{"formula": "EuRhIn", "sg": "Pnma", "xc": "r²SCAN", "average Bader charge of Eu [e]": 1.25, "average Bader charge of Rh [e]": -1.29, "average Bader charge of In [e]": 0.05}
{"formula": "Ir3Sc2Si5", "sg": "Ibam", "xc": "r²SCAN", "average Bader charge of Sc [e]": 1.66, "average Bader charge of Ir [e]": -2.46, "average Bader charge of Si [e]": 0.81}
{"formula": "IrZn3", "sg": "I4/mmm", "xc": "r²SCAN", "average Bader charge of Ir [e]": -1.06, "average Bader charge of Zn [e]": 0.35}
{"formula": "beta-Mg24Y5", "xc": "r²SCAN", "average Bader charge of Y [e]": 1.13}
{"formula": "ordered ZrSe0.5S1.5", "sg": "C2/m", "xc": "r²SCAN+rVV10", "average Bader charge of Zr [e]": 2.15, "average Bader charge of Se [e]": -0.99, "average Bader charge of S [e]": -1.11}
{"formula": "Fe2Sc3Si4", "sg": "C2/m", "xc": "r²SCAN", "average Bader charge of Sc [e]": 1.55, "average Bader charge of Fe [e]": -0.56, "average Bader charge of Si [e]": -0.88}
{"formula": "RuB", "sg": "I41md", "xc": "r²SCAN", "average Bader charge of Ru [e]": 0.04, "average Bader charge of B [e]": -0.04}